Crystal	Space group	Case	Theory	Remark	Result
monoclinic AlCuPt	C2/m, monoclinic	-	r²SCAN	-	mean Pt Bader volume 23.4 Å^3; mean Cu Bader volume 11.9 Å^3; mean Al Bader volume 5.4 Å^3
orthorhombic CrMnZnS4	Imma, orthorhombic	T/K = 300	r²SCAN	-	median heat-carrier MFP 100 nm; median vg of heat-carrying phonons 3.3 km/s; median relaxation time τ of the heat carriers 30 ps
orthorhombic ordered Ta0.5Nb0.5Mo	Pmmm, orthorhombic	(010) biaxial strain, ε∥ = -3%, ε⊥ = 0	r²SCAN	-	minimum optical phonon frequency ω_min at the Γ point (imaginary modes negative) 172.8 cm-1
La3CuGeSe7	P63	La vacancy	r²SCAN+rVV10 with HSE06 band edges	further charges may be stable	emission FWHM at 300 K for electron capture in charge state -2 0.26 eV